DFT results

r2SCAN+U predicts that W12In11MgO48 (Amm2) has an energy of formation of -2.1 eV per atom.

r2SCAN with spin–orbit coupling predicts that Y4Al2O9 (P21/c) has a valence spin splitting of 0.00 meV, a valence spin splitting coefficient α of 0.00 eV Å, a conduction spin splitting of 0.00 meV and a conduction spin splitting coefficient α of 0.00 eV Å.

DFT-r2SCAN predicts that Ba2B12H12 (Fm-3) has a site moments (Ba) of 0.09 μB.

DFT-r2SCAN gives ZnPt3Ca2Ge4 (P-4m2) a states at Fermi level with spin-orbit coupling of 0.39 per eV per atom.

DFT-r2SCAN predicts that Zn2AgZr (F-43m) has a resistivity at 300 K of 25 μΩ cm.

DFT-r2SCAN gives CuLuPbSe2S (Cmcm) a field gradient Vzz (Cu) of 0.25 ×10²¹ V/m², a field gradient's asymmetry (Cu) of 0.69, a quadrupole coupling size (Cu) of 1.32 MHz, a highest NQR line (Cu) of 0.710 MHz, a field gradient Vzz (Se) of 5.38 ×10²¹ V/m² and a field gradient's asymmetry (Se) of 0.80.

DFT-HSE06 predicts that an oxygen–titanium divacancy (VO–VTi) in rutile titanium dioxide (P4_2/mnm) (remark: sensitive to the host's soft mode; the host may rearrange around v_O–v_Ti(+1)) has a transition level above valence band (+1/-2) of 1.10 eV and a transition level below conduction band (+1/-2) of 2.28 eV.

DFT-r2SCAN predicts that SrBaRb2Sb2 (P-4m2) has a lowest optical phonon at the zone centre (negative if imaginary) of 49.62 cm⁻¹, a mean electronic relative permittivity of 5.496 and a long-wavelength refractive index (mean over directions) of 2.344.